First-principles data

We ran DFT-HSE06 on bismuth oxyselenide (Bi₂O₂Se) [I4/mmm] (at 10 GPa) and found that its calculated smallest valence-to-conduction band gap at the same k-point is 2.325 eV.
We ran r2SCAN+rVV10 with HSE06 band edges on an O dopant on a Br site in LiCaYBr₆ [P3̄1c] and found that its number of unpaired spins in charge state +1 is 0.00, its number of unpaired spins in charge state 0 is 1 and its number of unpaired spins in charge state -1 is 0.00.
When electrons in Ba2BiScO5 [Cmc21] is calculated with HSE06 with spin–orbit coupling, the (PF/τ)_max (300 K) is 14 ×10¹⁰ W/(m K² s), the (PF/τ)_max (600 K) is 28 ×10¹⁰ W/(m K² s) and the (PF/τ)_max (900 K) is 36 ×10¹⁰ W/(m K² s).
When the (201) facet of Ti₂Zn₅Ge [Pbam] is calculated with DFT-r2SCAN, the work function φ is 4.36 eV.